First-principles data

r²SCAN+rVV10 run on KNaMn4As2Te2 (space group Amm2) finished: formation enthalpy = -0.68 eV/atom
r2SCAN run on Cs₃GeTeS₃ (space group C2/m) finished: formation enthalpy = -1.08 eV/atom
PBEsol run on ZrIn₂MgN₄ (space group Pmm2) finished: formation enthalpy = -0.59 eV/atom
vdW-DF3-opt1 run on SbN9 (space group R-3) (remark: doubtful: it includes the strain energy of another functional's geometry) finished: formation enthalpy = 0.49 eV/atom
MACE-MPA-0 (machine-learned potential) run on InPt₂U₂ (space group P4/mbm) (remark: not the ground state) finished: formation enthalpy = -0.54 eV/atom
r2SCAN run on Ba2SrGe2 (space group P21/c) finished: formation enthalpy = -0.64 eV/atom
r²SCAN+U run on Pb₂BaF₆ (space group Immm) finished: formation enthalpy = -3.11 eV/atom
r2SCAN run on CaMgZnAl (space group F-43m) finished: formation enthalpy = -0.15 eV/atom
BLYP run on spinel Cr₂ZnS₄ finished: formation enthalpy = -0.82 eV/atom
r²SCAN+U run on Rb2Mn2(SO4)3 (space group P213) finished: formation enthalpy = -1.97 eV/atom
r²SCAN+rVV10 run on ScAsS₄ (space group P1̄) finished: formation enthalpy = -0.90 eV/atom
r²SCAN+rVV10 run on ZnAl4As4Se (space group R3m) finished: formation enthalpy = -0.65 eV/atom
PBEsol run on GaAlTl₁₆ (space group C2/m) finished: formation enthalpy = 0.06 eV/atom
PET-MAD (a learned potential that was trained on r²SCAN), at its own relaxed structure and not DFT's run on MgAl2O4 spinel (space group Fd-3m) finished: formation enthalpy = -3.26 eV/atom [measured: formation enthalpy = -549.5 kcal/mol (spinel, 298.15 K, activity-corrected Al-Mg melt equilibrium)]
r2SCAN run on Mn2Ge (space group P63/mmc) finished: formation enthalpy = -0.15 eV/atom
r2SCAN run on Zr5MoSi4 (space group P4/m) finished: formation enthalpy = -0.88 eV/atom
r2SCAN run on Ir₃Ho₅ (space group P6₃/mcm) finished: formation enthalpy = -0.89 eV/atom
r2SCAN run on h-RuZrP finished: formation enthalpy = -1.20 eV/atom
OFR2 run on CuNbTe₂ (space group P2₁/m) (remark: doubtful: it includes the strain energy of another functional's geometry) finished: formation enthalpy = -0.38 eV/atom
PET-OMat-S (machine-learned potential) run on Al₅Ni₂Cu₂Si₃ (space group Fmm2) finished: formation enthalpy = -0.31 eV/atom
r2SCAN run on TaGe (space group Pnma) finished: formation enthalpy = -0.07 eV/atom
r2SCAN run on ZnₓMn₁₋ₓS (x = 0.75) (space group F4̄3m), configurationally random alloy finished: formation enthalpy = -1.00 eV/atom
r2SCAN run on Rh₆WTa (space group P4/mmm) finished: formation enthalpy = -0.45 eV/atom
PBEsol run on Al₃InP₂SbAs (space group Amm2) finished: formation enthalpy = -0.28 eV/atom
r²SCAN+rVV10 run on TiCu3 (space group Pm-3m) finished: formation enthalpy = 0.12 eV/atom
r²SCAN+rVV10 run on AgCd2AlS4 (space group Pmn21) finished: formation enthalpy = -0.84 eV/atom
SOGGA run on Sn₂AgAuCo (space group P3m1), moments aligned ferromagnetically finished: formation enthalpy = -0.01 eV/atom
r2SCAN run on AlMg₂Li₄Si (space group P4̄m2) finished: formation enthalpy = -0.17 eV/atom
r²SCAN+rVV10 run on Mn₃AsPo₂ (space group I4/mmm) finished: formation enthalpy = -0.31 eV/atom
r²SCAN+rVV10 run on Ag₄Cl₅ (space group P1̄) finished: formation enthalpy = -0.64 eV/atom
r²SCAN+rVV10 run on CaBa₂Sb₂ (space group Ibam) finished: formation enthalpy = -1.26 eV/atom
OFR2 run on PdIrYLa (space group F4̄3m) finished: formation enthalpy = -0.77 eV/atom